Computed values

the strontium scandium chromium oxide Sr2ScCrO6 [#12] was studied in r2SCAN+U, where its average Bader charge of Sr equals 1.63 e, its average Bader charge of Sc equals 2.06 e, its average Bader charge of Cr equals 2.23 e and its average Bader charge of O equals -1.26 e. Within r2SCAN, Sc(SeO3)(OH) [#2] is found to have an average Bader charge of Sc of 2.18 e, an average Bader charge of H of 0.62 e, an average Bader charge of Se of 2.09 e and an average Bader charge of O of -1.22 e. NiAs-type MgSe was studied in r2SCAN, where its average Bader charge of Mg equals 1.69 e and its average Bader charge of Se equals -1.69 e. Within r2SCAN+rVV10, FrAtBr2 [#166] is found to have an average Bader charge of Fr of 0.86 e, an average Bader charge of At of 0.26 e and an average Bader charge of Br of -0.56 e. intermetallic Pd4Cu3In [#123] was studied in r2SCAN, where its average Bader charge of Pd equals -0.36 e, its average Bader charge of Cu equals 0.21 e and its average Bader charge of In equals 0.78 e. Within r2SCAN, K2Li2SiO4 [P-1] is found to have an average Bader charge of K of 0.84 e, an average Bader charge of Li of 0.88 e, an average Bader charge of Si of 3.28 e and an average Bader charge of O of -1.68 e. Within r2SCAN+rVV10, CmH2I [#166] is found to have an average Bader charge of Cm of 1.76 e, an average Bader charge of H of -0.60 e and an average Bader charge of I of -0.55 e. CrNiAs2 [Pnnm] was studied in r2SCAN, where its average Bader charge of Cr equals 0.98 e, its average Bader charge of Ni equals 0.12 e and its average Bader charge of As equals -0.55 e. ordered VFe2Ge0.5Si0.5 [#123] was studied in r2SCAN, where its average Bader charge of V equals 0.97 e, its average Bader charge of Fe equals -0.31 e, its average Bader charge of Ge equals -0.43 e and its average Bader charge of Si equals -0.27 e. the sodium barium bromide Na5BaBr7 [#63] was studied in r2SCAN+rVV10, where its average Bader charge of Na equals 0.87 e, its average Bader charge of Ba equals 1.56 e and its average Bader charge of Br equals -0.85 e. cubic Laves phase GdPt2 was studied in r2SCAN, where its average Bader charge of Gd equals 1.61 e and its average Bader charge of Pt equals -0.81 e. Within r2SCAN, intermetallic PtCu2Zn3 [#164] is found to have an average Bader charge of Pt of -1.06 e, an average Bader charge of Cu of -0.04 e and an average Bader charge of Zn of 0.38 e. the francium bismuth copper chloride Fr2BiCuCl6 [#225] was studied in r2SCAN+rVV10, where its average Bader charge of Fr equals 0.88 e, its average Bader charge of Bi equals 1.65 e, its average Bader charge of Cu equals 0.77 e and its average Bader charge of Cl equals -0.70 e. Within r2SCAN+rVV10, C16H21AlClN [#2] is found to have an average Bader charge of N of -1.25 e, an average Bader charge of H of 0.05 e, an average Bader charge of Al of 2.40 e, an average Bader charge of C of -0.09 e and an average Bader charge of Cl of -0.84 e. Within r2SCAN, La5Ir2Pt2 [Cmce] is found to have an average Bader charge of La of 1.39 e, an average Bader charge of Ir of -1.77 e and an average Bader charge of Pt of -1.70 e. intermetallic MgZrNi2 [#123] was studied in r2SCAN, where its average Bader charge of Mg equals 1.54 e, its average Bader charge of Zr equals 1.43 e and its average Bader charge of Ni equals -1.49 e. La2CoCuAg [P21/m] was studied in r2SCAN, where its average Bader charge of La equals 1.20 e, its average Bader charge of Co equals -0.87 e, its average Bader charge of Cu equals -0.63 e and its average Bader charge of Ag equals -0.90 e. Within r2SCAN, intermetallic Ti5MoNi4 [#123] is found to have an average Bader charge of Ti of 1.26 e, an average Bader charge of Mo of -1.15 e and an average Bader charge of Ni of -1.29 e. Within r2SCAN+rVV10, the sodium copper plutonium telluride NaCuPuTe3 [#63] is found to have an average Bader charge of Na of 0.87 e, an average Bader charge of Cu of 0.15 e, an average Bader charge of Pu of 1.58 e and an average Bader charge of Te of -0.87 e. intermetallic Y3Ni3Al8 [#12] was studied in r2SCAN, where its average Bader charge of Y equals 1.53 e, its average Bader charge of Ni equals -2.45 e and its average Bader charge of Al equals 0.35 e. Within r2SCAN, the lanthanum nickel germanide La4Ni3Ge [#25] is found to have an average Bader charge of La of 1.12 e, an average Bader charge of Ni of -1.05 e and an average Bader charge of Ge of -1.32 e. Y8CSe3S4 [R-3m] was studied in r2SCAN, where its average Bader charge of Y equals 1.74 e, its average Bader charge of C equals -2.47 e, its average Bader charge of Se equals -1.57 e and its average Bader charge of S equals -1.68 e. FePt2O6 [P-31m] was studied in r2SCAN, where its average Bader charge of Fe equals 1.88 e, its average Bader charge of Pt equals 1.75 e and its average Bader charge of O equals -0.90 e. Within r2SCAN+rVV10, Cs3Ca2At2Br5 [I4/mmm] is found to have an average Bader charge of Cs of 0.84 e, an average Bader charge of Ca of 1.54 e, an average Bader charge of At of -0.77 e and an average Bader charge of Br of -0.81 e.